Calculated properties

amorphous Al42Te58 oxide / r²SCAN+rVV10 (remark: a learned potential made the glass; this method failed its lab check; its conductivities tend to be low) / vibrational thermal conductivity at 100 K in the Allen–Feldman model: 0.308 W/(m·K) / vibrational thermal conductivity at 150 K in the Allen–Feldman model: 0.410 W/(m·K) / vibrational thermal conductivity at 200 K in the Allen–Feldman model: 0.483 W/(m·K) / vibrational thermal conductivity at 250 K in the Allen–Feldman model: 0.536 W/(m·K) / vibrational thermal conductivity at 400 K in the Allen–Feldman model: 0.625 W/(m·K) / vibrational thermal conductivity at 500 K in the Allen–Feldman model: 0.654 W/(m·K)
zinc-blende GaSb [F-43m], vacancy of Ga next to a vacancy of Sb / r²SCAN (remark: v_Sb can rearrange into a lower defect) / association energy (V_Ga (q = -3) + V_Sb (q = +1) -> (V_Ga–V_Sb) (q = -2), positive means attraction): 1.53 eV
In4NSb3 [P3m1] / SevenNet-0 (machine-learned potential) / wavenumber of the lowest-lying optical phonon at the Brillouin zone centre (negative if imaginary): 19.63 cm-1
Pt2Si [I4/mmm], +2% uniaxial strain along [110], other dimensions held / HSE / electronic DOS in a window of about ±0.2 eV centered on the Fermi energy: 0.216 states/eV per atom / mean carrier speed at the Fermi energy: 12.08 10⁵ m/s / strain-induced change in total energy: 8.417 meV/atom / uniaxial stress (tension positive): 8.539 GPa
2H-barium nickelate(20-21) [No. 194], terminated by half a plane of Ni over O / r²SCAN+U / out-of-plane displacement of outer nickel atoms (positive away from the slab centre): -0.39 Å
Zr4IrC2 [No. 63] / r²SCAN / maximum ρλ over the transport axes: 51.4 ×10⁻¹⁶ Ω m²
Fm-3m ScAs(100) on Fm-3m Cu(100) / r²SCAN+rVV10 / work of interfacial separation: 2.04 J/m2 / shortest nearest-neighbour distance across the interface: 2.48 Å / CPD: -0.324 eV
HfTa2B2C2 [No. 166] / r²SCAN / density: 13.15 g/cm^3 / decomposition energy (negative if stable): 17 meV/atom / atomisation energy per atom: 7.98 eV per atom / D(E_F): 0.14 per eV per atom
RbPSe6 [Pca21], on the r2SCAN+rVV10 structure / HSE06 with spin-orbit coupling / theoretical direct band gap: 2.65 eV
VCoRuIr [Pmmm] / r²SCAN / interband imaginary permittivity ε″ at 3 eV: 27 / interband imaginary permittivity ε″ at 5 eV: 8.0
BeCu3S4 [P-43m] / SevenNet-0 (machine-learned potential) / polycrystalline shear modulus in the Voigt-Reuss-Hill approximation: 20.55 GPa / polycrystalline Young's modulus (Hill): 57.60 GPa / elastic constant C11: 114.3 GPa / elastic constant C12: 89.45 GPa / elastic constant C44: 28.78 GPa / Poisson's ratio ν_H in the Hill approximation: 0.402
Ag3SbTe4(110) [No. 12], terminated by half a plane of Ag over 2 Te / r²SCAN+rVV10 / E_vac − E_F: 5.0 eV
AgCuTeO(100) [No. 129], 3.8 Å film / GGA-PBEsol / specific surface energy: 0.3 J/m2
CsSrPuCl6 [No. 163] / r²SCAN+U / average partial charge on cesium by Bader partitioning: 0.91 e / average partial charge on strontium by Bader partitioning: 1.64 e / average partial charge on plutonium by Bader partitioning: 2.07 e / average partial charge on chlorine by Bader partitioning: -0.77 e
Na2Pb3NpS6 [No. 12] / r²SCAN+rVV10 / E_f: -1.2 eV per atom
CdZn4Te5 [No. 82] / WC / theoretical direct gap E_g,dir: 0.946 eV
Ti2MnAg [No. 123] / r²SCAN / unscreened free-carrier plasma energy ħω_p: 3.98 eV / minimum Drude plasma frequency over polarization directions: 3.52 eV / first (lowest) plasmon energy: 11.36 eV / absorptance averaged over the solar spectrum in the opaque limit: 42 % / visible light transmittance of a 10 nm film: 19 % / width of the energy range where the principal components of Re ε differ in sign: 0.00 eV
Y2Pt4Zn5 [No. 69] / r²SCAN / interband imaginary permittivity ε″ at 0.5 eV: 93 / interband imaginary permittivity ε″ at 0.75 eV: 44 / interband imaginary permittivity ε″ at 1 eV: 29 / interband imaginary permittivity ε″ at 1.25 eV: 21 / interband imaginary permittivity ε″ at 1.5 eV: 25 / interband imaginary permittivity ε″ at 2 eV: 15
K2Pd(SO4)2 [No. 2] / r²SCAN / vibrational free energy at 50 K: 83 meV/atom / vibrational free energy at 100 K: 80 meV/atom / vibrational free energy at 200 K: 68 meV/atom / vibrational free energy at 298 K: 49 meV/atom / vibrational free energy at 600 K: -43 meV/atom / vibrational free energy at 1000 K: -216 meV/atom
C16H28Mg3N2O24 [No. 2] / r²SCAN+rVV10 / C11: 40.5 GPa / C12: 20.6 GPa / C13: 18.8 GPa / C22: 136 GPa / C23: 17.7 GPa / C33: 69.6 GPa
GaTeCl [No. 58], chromium dopant on a gallium site (Cr_Ga) / DD-RSH-CAM / (-/0) acceptor level above the valence band: 1.32 eV / (-/0) acceptor level below the conduction band: 2.28 eV / (3-/-) transition level above the valence band: 3.45 eV
Sc4SiGeS2 [No. 10] / r²SCAN-L / E_f: -1.4 eV per atom
Ru(0001) bonded to VC(110) (rock salt type) / r²SCAN+rVV10 / work of separation (WoS): 5.33 J/m2 / min(W_sep, 2γ_metal): 5.33 J/m2 / contact angle (CA): 49.9 deg / separation between the metal and substrate slabs: 1.48 Å
Sr7Ag2Al6F34 [No. 12] / r²SCAN / E_f: -3.8 eV per atom
ZnMo2O4(110) [No. 46] / the study of a molecule's splitting in DFT (r²SCAN, on a path from the gas that only a learned potential relaxed) (remark: on (110)) / r2SCAN NH3(g) dissociative chemisorption barrier: 0.00 eV
quadruple perovskite calcium copper ruthenate / r²SCAN / Cu local moment: -0.40 μB / Ru local moment: 0.94 μB / O local moment: 0.10 μB
SrAu2O4 [I41/a], Co on Sr's site, in equilibrium with the phases into which the crystal would decompose / r²SCAN with HSE06 band edges / E_form at the VBM (q = +1): 2.96 eV / E_form at the VBM (q = 0): 3.81 eV / E_form at the VBM (q = -1): 7.11 eV
ScHBrCl [P-6m2] / r²SCAN+rVV10 / convex hull distance ΔE_hull: 5 meV/atom / atomisation energy per atom: 4.05 eV per atom / density: 3.72 g/cm^3
CdZn4O5 [No. 119], at 300 K / r²SCAN / median mean free path Λ of thermal energy carriers: 32 nm / median phonon group velocity (heat-carrying modes): 2.2 km s⁻¹ / median τ of heat-carrying phonons: 15 ps
Ga4AlSb5 [No. 160], negative charge carriers (e⁻) / HSE06 + SOC / peak relaxation-time-normalized power factor at 600 K with S at least 100 μV K⁻¹ in absolute value: 33 ×10¹⁰ W/(m K² s) / peak relaxation-time-normalized power factor at 900 K with S at least 100 μV K⁻¹ in absolute value: 70 ×10¹⁰ W/(m K² s)
Pnma SrIn2O4(001)/I4/mcm BaTe2(112) junction / r²SCAN+rVV10 with HSE06 band edges / valence band offset (SrIn2O4 relative to BaTe2): -2.89 eV / conduction band offset (SrIn2O4 relative to BaTe2): -0.48 eV
In2GaP2As(010) [No. 8], 8.2 Å film / GGA-PBEsol / surface ionisation energy: 5.1 eV